Calculated properties

Calculations on La8Co2C (C2/m) with r2SCAN meta-GGA yield a spontaneous magnetization of 0.023 T and an electron spin polarisation at ε_F of 18 %. Calculations on FeRhIrAl (F-43m) with r2SCAN meta-GGA yield a spontaneous magnetization of 1.01 T and an electron spin polarisation at ε_F of -51 %. Calculations on K2Ni3PdF12 (R-3m) with r2SCAN+U yield a spontaneous magnetization of 0.087 T. Calculations on Rb2NiI5 (I4mm) with r2SCAN+U+rVV10 yield a spontaneous magnetization of 0.035 T and an electron spin polarisation at ε_F of 94 %. With r2SCAN meta-GGA, we obtain for K4HgPu3O12 (Im-3m) a spontaneous magnetization of 0.23 T. Calculations on CuRe2(NH3)4O8 (P-1) with r2SCAN+rVV10 yield a spontaneous magnetization of 0.043 T. With r2SCAN+U, we obtain for chromium(II) orthosilicate (Fddd) a spontaneous magnetization of 0.00 T. With r2SCAN meta-GGA, we obtain for CrFe5Al2 (I4/mmm) a spontaneous magnetization of 1.12 T and an electron spin polarisation at ε_F of -6 %. Calculations on CoMnSe4 (P2/m) with r2SCAN+rVV10 yield a spontaneous magnetization of 0.26 T and an electron spin polarisation at ε_F of 16 %. With r2SCAN meta-GGA, we obtain for ScZrMnCo3 (R3m) a spontaneous magnetization of 0.71 T and an electron spin polarisation at ε_F of -34 %. Calculations on Y6MnSn2 (P-62m) with r2SCAN meta-GGA yield a spontaneous magnetization of 0.001 T and an electron spin polarisation at ε_F of -67 %. With r2SCAN meta-GGA, we obtain for Ce2Hf2O5Se2 (I4/mmm) a spontaneous magnetization of 0.12 T. Calculations on Ra3GaO5 (I4/mcm) with r2SCAN meta-GGA yield a spontaneous magnetization of 0.070 T and an electron spin polarisation at ε_F of -100 %. With r2SCAN meta-GGA, we obtain for V3Co2Rh3 (Immm) a spontaneous magnetization of 0.083 T and an electron spin polarisation at ε_F of 41 %. Calculations on Ce(HSO4)3 (P63) with r2SCAN+U yield a spontaneous magnetization of 0.051 T. With r2SCAN meta-GGA, we obtain for Mg2Co5B4 (Fmmm) a spontaneous magnetization of 0.086 T and an electron spin polarisation at ε_F of -56 %. Calculations on Fe2Ni9Au (P4/mmm) with r2SCAN meta-GGA yield a spontaneous magnetization of 1.07 T and an electron spin polarisation at ε_F of -56 %. With r2SCAN+U, we obtain for Sr2FeGeO6 (Fm-3m) a spontaneous magnetization of 0.42 T and an electron spin polarisation at ε_F of 43 %. With r2SCAN meta-GGA, we obtain for LiSr2RhO6 (Fm-3m) a spontaneous magnetization of 0.39 T and an electron spin polarisation at ε_F of -94 %. With r2SCAN+rVV10, we obtain for PuTeO5 (Pbcm) a spontaneous magnetization of 0.22 T. Calculations on YNi4Rh (F-43m) with r2SCAN meta-GGA yield a spontaneous magnetization of 0.40 T and an electron spin polarisation at ε_F of -66 %. Calculations on Ti3Zn5 (I4/mmm) with r2SCAN meta-GGA yield a spontaneous magnetization of 0.090 T and an electron spin polarisation at ε_F of -23 %. With r2SCAN meta-GGA, we obtain for MnNpSe3 (Cmcm) a spontaneous magnetization of 0.81 T. With r2SCAN+U, we obtain for Na2PbNpCl8 (P2/m) a spontaneous magnetization of 0.098 T. Calculations on Sc3Co3Zn8 (Immm) with r2SCAN meta-GGA yield a spontaneous magnetization of 0.25 T and an electron spin polarisation at ε_F of 8 %. Calculations on RbMnRhCl6 (P312) with r2SCAN+U+rVV10 yield a spontaneous magnetization of 0.23 T. With r2SCAN meta-GGA, we obtain for CoTi4S8 (C2/m) a spontaneous magnetization of 0.074 T and an electron spin polarisation at ε_F of -30 %. With r2SCAN meta-GGA, we obtain for Zr2NiAl3 (P63/mmc) a spontaneous magnetization of 0.20 T and an electron spin polarisation at ε_F of -44 %. With r2SCAN meta-GGA, we obtain for FeNiPd (I4mm) a spontaneous magnetization of 1.27 T and an electron spin polarisation at ε_F of -57 %. With r2SCAN meta-GGA, we obtain for FeNiZn (I4mm) a spontaneous magnetization of 1.03 T and an electron spin polarisation at ε_F of -40 %. Calculations on BaPu4S8 (C2/m) with r2SCAN+rVV10 yield a spontaneous magnetization of 0.50 T and an electron spin polarisation at ε_F of 100 %. With r2SCAN meta-GGA, we obtain for Sr3EuZr4O12 (Pm) a spontaneous magnetization of 0.29 T.